Simulation summary

When LaYNi2P2 (lanthanum yttrium nickel phosphide) (No. 164) is calculated with r2SCAN, the energy above hull (E_hull) is 3 meV/atom, the cohesive energy per atom is 5.32 eV per atom, the DOS at the Fermi level is 0.45 per eV per atom, the Sommerfeld parameter γ from the bare DOS at EF is 6.36 mJ/(mol K²) and the mass density is 6.29 g/cc.